| compound | symmetry | case | theory | remark | result |
|---|---|---|---|---|---|
| FeGaO3 | P6_3/mmc | - | DFT (r2SCAN) | not the ground state | lowest ω_opt(Γ) (< 0 if imaginary) 93.40 cm-1 |
| Sr2BiMgO6 | P2_1/c | - | DFT (r2SCAN) | - | mean Bader basin volume V_Bader of Sr 16.4 Å^3; mean Bader basin volume V_Bader of Bi 11.8 Å^3; mean Bader basin volume V_Bader of Mg 4.5 Å^3; mean Bader basin volume V_Bader of O 14.4 Å^3 |
| MgTiSiO5 | Cc | - | DFT (r2SCAN) | - | maximum squared thickness-shear coupling factor 28.7 %; max. e31,f (clamped film) 5.17 C/m2; maximum harvesting FOM (e31,f)²/(ε_0ε_r) 42.1 GPa |
| CaGeSe2 | P21/m | - | r2SCAN+rVV10 | - | E above hull 66 meV/atom; E_coh per atom 4.14 eV atom⁻¹; crystallographic density Dx 4.56 g/cm3 |
| La2YbNiPt2Pb3 | Amm2 | - | DFT (r2SCAN) | - | net spin moment 0.00 Bohr magnetons per atom |
| Mo2N3 | Cm | - | DFT (r2SCAN) | - | real part of the relative permittivity at 633 nm 18; ε″(633 nm) 15 |
| Ni3CoO4 | I4/mmm | - | a learned potential, quasi-harmonic to first order, on a structure that the potential relaxed and DFT didn't | - | αc (300 K, MLIP) 9.5 ppm/°C |
| YW2Si2C | P4/mmm | - | SevenNet-l3i5 (machine-learned potential) | - | E_form -0.39 eV atom⁻¹ |
| Zn2AlO2N | Cmc2_1 | C replacing N | r2SCAN with HSE06 band edges | further charges may be stable | ZPL (h⁺ capture at q = -1) 2.19 eV; lattice relaxation energy for hole capture by the -1 charge state 0.68 eV; average phonon energy ⟨ħω⟩ for hole trapping at a defect of charge -1 62 meV; lower bound on the HR factor for hole capture at charge -1 10.9; classical barrier ΔEb for non-radiative hole capture in the -1 charge state 0.84 eV; PL peak position for radiative hole capture by the -1 charge state 1.51 eV |
| raspite (PbWO4) | - | - | DFT (r2SCAN) | - | vibrational Helmholtz free energy at 50 K 62 meV/atom; vibrational Helmholtz free energy at 100 K 58 meV/atom; vibrational Helmholtz free energy at 200 K 44 meV/atom; vibrational Helmholtz free energy at 298 K 21 meV/atom; vibrational Helmholtz free energy at 600 K -84 meV/atom; vibrational Helmholtz free energy at 1000 K -279 meV/atom |
| zinc-blende MgTe | - | Fe replacing Mg | hybrid DFT (HSE06) | - | (1+/0) donor level above the valence band 0.35 eV; donor ionization energy (1+/0) 2.98 eV; acceptor ionization energy (0/1-) 2.79 eV; (0/1-) acceptor level below the conduction band 0.54 eV |
| C8H12Cd2O11 | P-1 | - | r2SCAN+rVV10 | - | mean Bader basin volume V_Bader of Cd 14.5 Å^3; mean Bader basin volume V_Bader of H 3.7 Å^3; mean Bader basin volume V_Bader of C 6.0 Å^3; mean Bader basin volume V_Bader of O 15.9 Å^3 |
| Mo2RuAl3 | P6_3/mmc | - | rev-vdW-DF2 | - | electronic density of states near the Fermi level (within about 0.4 eV) 0.551 states/eV per atom |
| PtCu2Te6 | P-31m | - | DFT-PBEsol | - | electronic density of states near the Fermi level (within about 0.2 eV) 0.471 states/eV per atom |
| ordered Hf0.2Zr0.8C | I4/mmm | - | DFT (r2SCAN) | - | shear modulus 176 GPa; Young's modulus (Y) 423 GPa; Poisson's ratio 0.20; crystallographic density Dx 7.73 g/cm3; bulk modulus −V(∂P/∂V) 234 GPa; universal anisotropy 0.01 |
| Y3NiSn5 | P31m | Al replacing Sn (9-fold site), site fraction 1/15 | DFT-PBEsol | - | electronic density of states near the Fermi level (within about 0.4 eV) 0.590 states/eV per atom |